Formula & Symmetry & Functional & Result \\
\hline
monoclinic Sn₃AsTeSe & P2₁/m & r2SCAN+rVV10 & plasma energy ħω_p 3.06 eV; rms electron group velocity at E_F 5.35 ×10⁵ m/s; λ × ρ_0 31.2 ×10⁻¹⁶ Ω m²; minimum unscreened plasma frequency 2.16 eV; max. plasma freq. 4.11 eV; resistivity × MFP along the best axis 19.2 ×10⁻¹⁶ Ω m² \\
orthorhombic InAu₃Ag₄ & Immm & r²SCAN & plasma energy ħω_p 6.99 eV; rms electron group velocity at E_F 11.7 ×10⁵ m/s; λ × ρ_0 12.2 ×10⁻¹⁶ Ω m²; minimum unscreened plasma frequency 6.14 eV; max. plasma freq. 7.40 eV; resistivity × MFP along the best axis 10.9 ×10⁻¹⁶ Ω m² \\
hexagonal Sn₂ZnAuSr₂ & P6̄m2 & r²SCAN & plasma energy ħω_p 3.36 eV; rms electron group velocity at E_F 5.04 ×10⁵ m/s; λ × ρ_0 28.0 ×10⁻¹⁶ Ω m²; minimum unscreened plasma frequency 1.03 eV; max. plasma freq. 4.05 eV; resistivity × MFP along the best axis 20.8 ×10⁻¹⁶ Ω m² \\
CaLaCu2O5 & P4/mmm & r²SCAN & plasma energy ħω_p 1.13 eV; rms electron group velocity at E_F 2.80 ×10⁵ m/s; λ × ρ_0 112 ×10⁻¹⁶ Ω m²; minimum unscreened plasma frequency 0.78 eV; max. plasma freq. 1.26 eV; resistivity × MFP along the best axis 86.5 ×10⁻¹⁶ Ω m² \\
tetragonal Ru₄V₅Nb & P4/mmm & r²SCAN & plasma energy ħω_p 3.53 eV; rms electron group velocity at E_F 2.78 ×10⁵ m/s; λ × ρ_0 12.3 ×10⁻¹⁶ Ω m²; minimum unscreened plasma frequency 1.69 eV; max. plasma freq. 4.16 eV; resistivity × MFP along the best axis 8.83 ×10⁻¹⁶ Ω m² \\
Zr2TiPd4P4 & Pm & r²SCAN & plasma energy ħω_p 0.95 eV; rms electron group velocity at E_F 2.14 ×10⁵ m/s; λ × ρ_0 129 ×10⁻¹⁶ Ω m²; minimum unscreened plasma frequency 0.74 eV; max. plasma freq. 1.14 eV; resistivity × MFP along the best axis 104 ×10⁻¹⁶ Ω m² \\
hexagonal InZnSr & P6₃/mmc & r²SCAN & plasma energy ħω_p 4.80 eV; rms electron group velocity at E_F 6.80 ×10⁵ m/s; λ × ρ_0 15.5 ×10⁻¹⁶ Ω m²; minimum unscreened plasma frequency 3.97 eV; max. plasma freq. 6.12 eV; resistivity × MFP along the best axis 10.1 ×10⁻¹⁶ Ω m² \\
hexagonal SnNbTi & P6₃/mmc & r²SCAN & plasma energy ħω_p 3.84 eV; rms electron group velocity at E_F 3.51 ×10⁵ m/s; λ × ρ_0 12.6 ×10⁻¹⁶ Ω m²; minimum unscreened plasma frequency 3.19 eV; max. plasma freq. 4.88 eV; resistivity × MFP along the best axis 8.59 ×10⁻¹⁶ Ω m² \\
monoclinic AuPd₄Sb & C2/m & r²SCAN & plasma energy ħω_p 5.23 eV; rms electron group velocity at E_F 6.49 ×10⁵ m/s; λ × ρ_0 12.6 ×10⁻¹⁶ Ω m²; minimum unscreened plasma frequency 4.23 eV; max. plasma freq. 6.03 eV; resistivity × MFP along the best axis 9.75 ×10⁻¹⁶ Ω m² \\
TaNiTe2 & P21/c & r2SCAN+rVV10 & plasma energy ħω_p 1.95 eV; rms electron group velocity at E_F 2.94 ×10⁵ m/s; λ × ρ_0 40.6 ×10⁻¹⁶ Ω m²; minimum unscreened plasma frequency 1.27 eV; max. plasma freq. 2.83 eV; resistivity × MFP along the best axis 20.4 ×10⁻¹⁶ Ω m² \\
tetragonal TaTiY₂Si₂ & P4̄m2 & r²SCAN & plasma energy ħω_p 2.62 eV; rms electron group velocity at E_F 3.20 ×10⁵ m/s; λ × ρ_0 23.7 ×10⁻¹⁶ Ω m²; minimum unscreened plasma frequency 0.44 eV; max. plasma freq. 3.20 eV; resistivity × MFP along the best axis 16.0 ×10⁻¹⁶ Ω m² \\
LaMgSn & P63/mmc & r²SCAN & plasma energy ħω_p 1.84 eV; rms electron group velocity at E_F 4.16 ×10⁵ m/s; λ × ρ_0 62.5 ×10⁻¹⁶ Ω m²; minimum unscreened plasma frequency 1.59 eV; max. plasma freq. 1.95 eV; resistivity × MFP along the best axis 55.1 ×10⁻¹⁶ Ω m² \\
monoclinic AlGa₂MnSe₆ & C2/c & r²SCAN & plasma energy ħω_p 0.94 eV; rms electron group velocity at E_F 1.98 ×10⁵ m/s; λ × ρ_0 123 ×10⁻¹⁶ Ω m²; minimum unscreened plasma frequency 0.63 eV; max. plasma freq. 1.31 eV; resistivity × MFP along the best axis 69.7 ×10⁻¹⁶ Ω m² \\
orthorhombic Sn₆NiLu₂ & Cmmm & r²SCAN & plasma energy ħω_p 4.69 eV; rms electron group velocity at E_F 8.10 ×10⁵ m/s; λ × ρ_0 18.9 ×10⁻¹⁶ Ω m²; minimum unscreened plasma frequency 2.94 eV; max. plasma freq. 5.65 eV; resistivity × MFP along the best axis 13.3 ×10⁻¹⁶ Ω m² \\
monoclinic Pt₅La₇ & C2/m & r²SCAN & plasma energy ħω_p 2.39 eV; rms electron group velocity at E_F 2.92 ×10⁵ m/s; λ × ρ_0 27.1 ×10⁻¹⁶ Ω m²; minimum unscreened plasma frequency 2.26 eV; max. plasma freq. 2.57 eV; resistivity × MFP along the best axis 24.1 ×10⁻¹⁶ Ω m² \\
tetragonal Ga₂InAg₉ & P4/mmm & r²SCAN & plasma energy ħω_p 7.68 eV; rms electron group velocity at E_F 11.4 ×10⁵ m/s; λ × ρ_0 10.0 ×10⁻¹⁶ Ω m²; minimum unscreened plasma frequency 7.52 eV; max. plasma freq. 7.75 eV; resistivity × MFP along the best axis 9.82 ×10⁻¹⁶ Ω m² \\
monoclinic Pd₈Fe₂Hf & C2/m & r²SCAN & plasma energy ħω_p 3.24 eV; rms electron group velocity at E_F 3.34 ×10⁵ m/s; λ × ρ_0 18.6 ×10⁻¹⁶ Ω m²; minimum unscreened plasma frequency 2.99 eV; max. plasma freq. 3.56 eV; resistivity × MFP along the best axis 16.3 ×10⁻¹⁶ Ω m² \\
Ti3V13 & Amm2 & r²SCAN & plasma energy ħω_p 3.82 eV; rms electron group velocity at E_F 2.65 ×10⁵ m/s; λ × ρ_0 9.80 ×10⁻¹⁶ Ω m²; minimum unscreened plasma frequency 3.76 eV; max. plasma freq. 3.87 eV; resistivity × MFP along the best axis 9.44 ×10⁻¹⁶ Ω m² \\
Fe3RhAs8 & P2/m & r²SCAN & plasma energy ħω_p 1.73 eV; rms electron group velocity at E_F 2.91 ×10⁵ m/s; λ × ρ_0 56.5 ×10⁻¹⁶ Ω m²; minimum unscreened plasma frequency 0.85 eV; max. plasma freq. 2.42 eV; resistivity × MFP along the best axis 35.0 ×10⁻¹⁶ Ω m² \\
AgZnGa4 & P2/c & r²SCAN & plasma energy ħω_p 7.30 eV; rms electron group velocity at E_F 10.3 ×10⁵ m/s; λ × ρ_0 10.4 ×10⁻¹⁶ Ω m²; minimum unscreened plasma frequency 6.29 eV; max. plasma freq. 8.17 eV; resistivity × MFP along the best axis 8.82 ×10⁻¹⁶ Ω m² \\
tetragonal GaTiY & P4/nmm & r²SCAN & plasma energy ħω_p 2.85 eV; rms electron group velocity at E_F 3.32 ×10⁵ m/s; λ × ρ_0 21.8 ×10⁻¹⁶ Ω m²; minimum unscreened plasma frequency 1.89 eV; max. plasma freq. 3.23 eV; resistivity × MFP along the best axis 17.4 ×10⁻¹⁶ Ω m² \\
cubic FeMnNbGe & F4̄3m & r²SCAN & plasma energy ħω_p 2.60 eV; rms electron group velocity at E_F 3.14 ×10⁵ m/s; λ × ρ_0 24.0 ×10⁻¹⁶ Ω m² \\
tetragonal Mg₄Ca₃Ba & P4/mmm & r²SCAN & plasma energy ħω_p 3.71 eV; rms electron group velocity at E_F 4.62 ×10⁵ m/s; λ × ρ_0 17.7 ×10⁻¹⁶ Ω m²; minimum unscreened plasma frequency 3.69 eV; max. plasma freq. 3.72 eV; resistivity × MFP along the best axis 17.2 ×10⁻¹⁶ Ω m² \\
Ag5Au5In & P-1 & r²SCAN & plasma energy ħω_p 5.67 eV; rms electron group velocity at E_F 9.21 ×10⁵ m/s; λ × ρ_0 15.0 ×10⁻¹⁶ Ω m²; minimum unscreened plasma frequency 5.07 eV; max. plasma freq. 6.29 eV; resistivity × MFP along the best axis 12.6 ×10⁻¹⁶ Ω m² \\